Computed values

Task: estimate the HSE result for MgPdAu4 [C2/m].
Answer: calculated energy band gap 0.00 eV

Task: estimate the HSE result for RbAgCoCl4 [P21/m].
Answer: calculated lowest direct bandgap 4.27 eV

Task: estimate the GGA-PBEsol result for W4Si3Ge5 [Imm2].
Answer: lowest zone-center optical phonon frequency (negative if imaginary) 122.3 cm-1

Task: estimate the r²SCAN result for tetragonal CrPd12Sn3 [P4/mmm, #123].
Answer: Cr-3d N(EF) per eV per Cr atom 2.00, Pd-4d N(EF) per eV per Pd atom 0.44, Sn-5s N(EF) per eV per Sn atom 0.054 and Sn-5p N(EF) per eV per Sn atom 0.22

Q: What does PET-OMAD-S (machine-learned potential) give for Hf3TaPt4Si4 [Pm]?
A: The arithmetic mean of the Voigt and Reuss shear moduli is 91.24 GPa, the Young's modulus (Voigt–Reuss–Hill average) is 237.2 GPa, the frequency of the highest optical mode at Γ in the computed cell is 389.5 cm-1, the ΔH_mix relative to HfPtSi (Pnma) and TaPtSi (Pnma) is -1.199 meV/atom, the Poisson's ratio νH in the Hill approximation is 0.300 and the polycrystalline P-wave velocity is 4.718 km/s.

Task: estimate the MACE-MPA-0 (machine-learned potential) result for tetragonal Ru3RhSn8 [P422, #89] (+1% isotropic strain within the (100) plane).
Answer: lowest zone-center optical phonon frequency (negative if imaginary) 61.46 cm-1

Q: What does r²SCAN give for La2CoCuZn [P21/m]?
A: The Cu 3d electron count per atom (filled states) is 9.7, the band center ε_3d − EF of occupied Cu states is -3.11 eV, the Zn 3d electron count per atom (filled states) is 10 and the band center ε_3d − EF of occupied Zn states is -7.27 eV.

Q: What does GGA-PBEsol give for tetragonal SrCu2Si2 [I4/mmm, #139]?
A: The calculated energy band gap is 0.00 eV.

Q: What does r²SCAN give for Ni-N-Mo glass (23 at.% N and 15 at.% Mo, balance Ni) (remark: a learned potential made the glass; this method failed its lab check)?
A: The total thermal conductivity at 600 K is 10.3 W/(m K).

Task: estimate the r²SCAN result for the hexagonal Y2Ni12P7(11-20) surface [P-6, #174] (Ni termination above YP (out of Y2P), Ni, NiP and Ni2P).
Answer: work function φ 4.04 eV

Q: What does r²SCAN give for triclinic PtSi4P4 [P1, #1]?
A: The N(EF) including spin-orbit coupling is 0.008 per eV per atom and the cohesive energy including spin-orbit coupling is 4.43 eV/atom.

Q: What does r2SCAN+rVV10 give for monoclinic ordered AgTe0.5S0.5 [Cm, #8]?
A: The Ag 4d electron count per atom (filled states) is 9.8, the occupied Ag 4d band centre relative to the VBM is -4.08 eV, the Te 5s electron count per atom (filled states) is 1.9, the occupied Te 5s band centre relative to the VBM is -11.29 eV, the Te 5p electron count per atom (filled states) is 4.2 and the occupied Te 5p band centre relative to the VBM is -3.09 eV.

Task: estimate the r2SCAN+U+rVV10 result for O1-CoO2 [P-3m1, #164].
Answer: energy separation to the next valence band of the same spin 0.39 eV

Q: What does r²SCAN give for ScTaSbO6 [P42nm]?
A: The imaginary dielectric function ε2 (interband only) at 3 eV is 0.99 and the imaginary dielectric function ε2 (interband only) at 5 eV is 1.6.

Q: What does r2SCAN+U+rVV10 give for monoclinic K2TlCu2Cl6 [C2/m, #12]?
A: The ħω_p is 0.83 eV, the √⟨v_F²⟩ is 1.17 ×10⁵ m/s, the ρ0 × λ is 88.9 ×10⁻¹⁶ Ω m², the lowest plasma frequency ωp is 0.26 eV, the largest principal value of ωp is 1.34 eV and the ρλ product along the best axis is 35.2 ×10⁻¹⁶ Ω m².

Task: estimate the r²SCAN result for trigonal PbMgNpO6 [P-31c, #163].
Answer: Pb 6s electron count per atom (filled states) 1.0, occupied Pb 6s band centre relative to the VBM -7.47 eV, Pb 6p electron count per atom (filled states) 0.8, occupied Pb 6p band centre relative to the VBM -4.16 eV, Np 6d electron count per atom (filled states) 1.6 and occupied Np 6d band centre relative to the VBM -3.78 eV

Q: What does Boltzmann equation in r2SCAN give for Ag2HgSI2 [Cmc21]?
A: The r2SCAN BTE mode-averaged phonon linewidth normalized by frequency at 300 K is 10.77 %.

Q: What does HSE06+D3(BJ) give for trigonal HfMoS3Te [P3m1, #156] (pressure: 1 GPa)?
A: The calculated energy band gap is 0.00 eV.

Q: What does r²SCAN give for the rhombohedral Hf3Al4C6(0001) surface [R-3m, #166]?
A: The surface energy per unit area is 1.17 J/m^2.

Task: estimate the r²SCAN result for TiCoPdAl [F-43m].
Answer: volume dependence of the magnetic moment, ∂ln m/∂ln V 0.78 and bulk modulus (K) 168 GPa

Task: estimate the r²SCAN result for tetragonal TaRhCu2 [I-4m2, #119].
Answer: unscreened Drude plasma energy 2.58 eV, minimum unscreened ħω_p over polarizations 1.59 eV, lowest plasmon energy 14.72 eV, solar absorptivity of the opaque material 45 %, visible light transmittance of a 10 nm film 18 % and spectral width of the hyperbolic regime 0.00 eV

Q: What does r²SCAN give for tetragonal CaZn4 [I4/mmm, #139]?
A: The unscreened Drude plasma energy is 7.38 eV, the minimum unscreened ħω_p over polarizations is 7.02 eV, the lowest plasmon energy is 11.19 eV, the −Re(ε)/Im(ε) at a wavelength of 633 nm is 1.4, the solar absorptivity of the opaque material is 22 % and the visible light transmittance of a 10 nm film is 35 %.

Q: What does r²SCAN give for tetragonal Ti2Rh9Sn [P4/mmm, #123]?
A: The N(EF) including spin-orbit coupling is 0.79 per eV per atom.

Task: estimate the r²SCAN result for tetragonal TiNbMoAl [P4mm, #99].
Answer: imaginary dielectric function ε2 (interband only) at 3 eV 21 and imaginary dielectric function ε2 (interband only) at 5 eV 11